DFT results

Task: estimate the r2SCAN+rVV10 result for hexagonal Co(10$\bar{1}$1) with an AlGaN$_{2}$(010) overlayer (remark: this method missed its lab check).
Answer: clamped-ion relative permittivity of the film in the thickness direction 4.75